Computed values

## Ti$_5$V$_3$C$_2$N$_2$ (space group Cm, #8), (010)-oriented surface, d$_{slab}$ = 6.8 Å
PBEsol+DMFT results
electronic heat capacity coefficient γ: 44.69 mJ/(mol K²)

## Sc3Ni2Os4 (space group I41/amd)
r²SCAN, harmonic, at constant volume results
harmonic heat capacity at 298 K by r2SCAN: 211.5 J/(mol K)

## CuCd$_2$InSe$_4$ (space group I$\bar{4}$2m, #121)
r²SCAN, harmonic, at constant volume results
harmonic heat capacity at 298 K by r2SCAN: 192.0 J/(mol K)

## RbNiUSe$_3$ (space group Cmcm, #63)
r²SCAN+rVV10 results
energy above hull: 0.0 meV/atom
cohesive energy: 4.58 eV/atom
states at Fermi level: 0.33 per eV per atom
unenhanced Sommerfeld coefficient: 4.68 mJ/(mol K²)
density: 6.44 g/cm³
formation energy with spin-orbit coupling: -1.277 eV/atom

## ScCuSi (space group P2$_1$/m, #11)
r2SCAN meta-GGA results
energy above hull: 0.0 meV/atom
cohesive energy: 4.90 eV/atom
states at Fermi level: 0.13 per eV per atom
unenhanced Sommerfeld coefficient: 0.90 mJ/(mol K²)
density: 4.89 g/cm³
lab value: ScCuSi (TiNiSi type, Pnma): density = 4.81 g/cm³ (X-ray density, X-ray diffraction)

## BaCaMg$_2$Ni (space group P4/mmm, #123)
r2SCAN meta-GGA results
energy above hull: 89 meV/atom
cohesive energy: 2.46 eV/atom
states at Fermi level: 0.59 per eV per atom
unenhanced Sommerfeld coefficient: 6.90 mJ/(mol K²)
density: 3.27 g/cm³

## SrAu8Zn4 (space group I4/mmm)
r2SCAN meta-GGA results
energy above hull: 0.0 meV/atom
cohesive energy: 3.06 eV/atom
states at Fermi level: 0.29 per eV per atom
unenhanced Sommerfeld coefficient: 9.0 mJ/(mol K²)
density: 13.84 g/cm³
formation energy with spin-orbit coupling: -0.360 eV/atom

## a-Co$_{75}$Fe$_{12}$P$_{13}$
r2SCAN meta-GGA results
remark: a learned potential made the glass; some cells are partly ordered
vibrational entropy at 300 K: 3.45 k_B per atom
zero-point energy: 38.7 meV/atom

## ZrGa2-type TiAl$_2$
PBEsol+DMFT results
electronic heat capacity coefficient γ: 3.159 mJ/(mol K²)

## Nb$_4$VW$_3$ (space group Pmmm, #47)
r2SCAN meta-GGA results
energy above hull: 45 meV/atom
cohesive energy: 6.80 eV/atom
states at Fermi level: 0.83 per eV per atom
unenhanced Sommerfeld coefficient: 15.76 mJ/(mol K²)
density: 12.1 g/cm³
formation energy with spin-orbit coupling: -0.007 eV/atom

## NbMoPtAl$_5$ (space group Pmm2, #25)
PBEsol+DMFT results
electronic heat capacity coefficient γ: 7.608 mJ/(mol K²)

## NbCo$_2$Al (space group Fm$\bar{3}$m, #225), using the NbIr$_2$Al cell parameters
PBEsol+DMFT results
electronic heat capacity coefficient γ: 43.76 mJ/(mol K²)

## Ra$_2$Cu$_2$AmNbO$_8$ (space group P4/mmm, #123)
r2SCAN meta-GGA results
energy above hull: 15 meV/atom
cohesive energy: 5.48 eV/atom
states at Fermi level: 0.18 per eV per atom
unenhanced Sommerfeld coefficient: 6.0 mJ/(mol K²)
density: 8.92 g/cm³
formation energy with spin-orbit coupling: -2.479 eV/atom

## BaGaGeH (space group P3m1, #156)
r2SCAN meta-GGA results
isochoric heat capacity (50 K): 31.6 J/(mol K)
isochoric heat capacity (100 K): 56.0 J/(mol K)
isochoric heat capacity (200 K): 70.4 J/(mol K)
isochoric heat capacity (298 K): 77.2 J/(mol K)
isochoric heat capacity (600 K): 90.0 J/(mol K)
isochoric heat capacity (1000 K): 95.6 J/(mol K)

## BaHf$_2$F$_{11}$ (space group Ibam, #72)
r2SCAN meta-GGA results
energy above hull: 106 meV/atom
cohesive energy: 5.49 eV/atom
states at Fermi level: 0.83 per eV per atom
unenhanced Sommerfeld coefficient: 27.6 mJ/(mol K²)
density: 4.71 g/cm³
formation energy with spin-orbit coupling: -3.746 eV/atom

## melt-quenched amorphous (Y$_2$O$_3$)$_{0.379}$(HfO$_2$)$_{0.276}$(ZrO$_2$)$_{0.276}$(SiO$_2$)$_{0.069}$
r²SCAN+rVV10 results
remark: a learned potential made the glass
vibrational entropy at 300 K: 2.47 k_B per atom
zero-point energy: 64.8 meV/atom